r²SCAN gives Ca2AuAl7 in P-4m2, No. 115 a perceptual lightness L* of 83, an a* of -1, a b* of -3 and a CIELAB chroma of 3.

r²SCAN predicts that PbPdSi(P2O7)2 in P21/m, No. 11 has an elastic tensor component C44 of 31.8 GPa, an elastic tensor component C55 of 51.3 GPa, an elastic tensor component C66 of 61.6 GPa, an elastic tensor component C15 of 9.5 GPa, an elastic tensor component C25 of 18.1 GPa and an elastic tensor component C35 of 23.0 GPa.